{"compound": "Fe-Ir-Ga compound FeIr6Ga", "space_group": "P4/mmm", "method": "r2SCAN", "Fe-site V_zz [×10²¹ V/m²]": 0.40, "Fe-site field-gradient asymmetry parameter": 0.00, "Ga-site V_zz [×10²¹ V/m²]": 0.29, "Ga-site field-gradient asymmetry parameter": 0.00, "abs(C_Q) for Ga [MHz]": 1.19, "highest-frequency Ga NQR line [MHz]": 0.594}
{"compound": "Nb-Cu-Ni compound Nb2Cu3Ni", "space_group": "P63/mmc", "system": "at the lattice parameters of Nb2Cu3Al", "method": "vdW-DF2", "theoretical band gap E_g [eV]": 0.0}
{"compound": "amorphous Si62Al38 oxynitride with 6% N", "method": "r2SCAN", "remark": "a learned potential made the glass", "DC dielectric constant": 5.308}
{"compound": "protactinium monocarbide (PaC)", "space_group": "P63/mmc", "method": "r2SCAN", "modulus of rigidity (G) [GPa]": 90, "E-modulus [GPa]": 233}